Computed values

DFT (r2SCAN) gives La4 N1 S3 in I4/mmm a ρλ along the worst axis of 19.2 ×10⁻¹⁶ Ω m².
r2SCAN+rVV10 gives ordered Ga$_{0.75}$Al$_{0.25}$Sb in P$\bar{4}$3m (at 600 kelvin) a frequency at 50% cumulative lattice thermal conductivity of 37 1/cm and a frequency at 90% cumulative lattice thermal conductivity of 72 1/cm.
DFT (r2SCAN) gives the (105) surface plane of Ge2 Pr1 Rh2 in I4/mmm a vacuum work function of 3.8 eV.
DFT (r2SCAN) predicts that Cs1 H4 O5 Sb1 in P$\bar{1}$ has a calculated E$_{gap}$ of 4.3 eV.